DFT results

Calculations on Sc$_3$CuPt [P2/c] (superlattice with 2/2 periodicity) with r2SCAN yield a density of states N(E) averaged over approximately E$_F$ ± 0.4 eV of 0.781 states/eV per atom.
With PBEsol, we obtain for PdZn$_8$ [I4/mmm] a density of states N(E) averaged over approximately E$_F$ ± 0.4 eV of 0.265 states/eV per atom.
Calculations on Pd incorporated on the Nb sublattice (Pd$_{\mathrm{Nb}}$) in 2H-niobium(IV) selenide (site fraction 1/8) with MN15-L (remark: doubtful: the cells may differ in a second way, such as a distortion that only some of them made, so their differences needn't come from the stated change) yield a density of states N(E) averaged over approximately E$_F$ ± 0.4 eV of 0.466 states/eV per atom.
With HSE03, we obtain for S incorporated on the N sublattice (S$_{\mathrm{N}}$) (site 3 of 4) in HfTi$_5$N$_6$ [P4/mmm] (site fraction 1/24) a density of states N(E) averaged over approximately E$_F$ ± 0.4 eV of 0.341 states/eV per atom.
With HSE06, we obtain for In incorporated on the Si sublattice (In$_{\mathrm{Si}}$) (site 3 of 3) in Y$_2$Ir$_3$Si$_5$ [C2/c] (site fraction 1/20) a density of states N(E) averaged over approximately E$_F$ ± 0.4 eV of 0.264 states/eV per atom.
Calculations on a neutral interstitial C atom (C$_{\mathrm{i}}$) in CaY$_3$Ag$_4$ [P4/mmm] (32-site supercell) with PBEsol yield a density of states N(E) averaged over approximately E$_F$ ± 0.4 eV of 0.672 states/eV per atom.
With PBEsol, we obtain for MgZrZnSn [P$\bar{1}$] a density of states N(E) averaged over approximately E$_F$ ± 0.4 eV of 0.375 states/eV per atom, a Hill shear modulus of 57.44 GPa, an E$_{VRH}$ of 141.5 GPa, a VRH Poisson's ratio of 0.232, a v$_L$ (polycrystal) of 5.028 km s⁻¹ and a transverse sound velocity v$_t$ of the polycrystalline aggregate of 2.971 km s⁻¹.
With r2SCAN, we obtain for L12 triiron aluminide a density of states N(E) averaged over approximately E$_F$ ± 0.4 eV of 0.457 states/eV per atom, a spin polarization near the Fermi level of -44.83 % and a max. atomic spin moment m$_s$ of 2.536 μB. In experiments on Fe3Al (bcc, CsCl superlattice), the ordered moment is 1.46 μB (for Fe, Fe I site).